Ra2SiO4 (Pnma), temperature: 300 by HSE -> lattice thermal conductivity along c at 300 K by the Boltzmann equation in HSE06 0.71 W/(m K)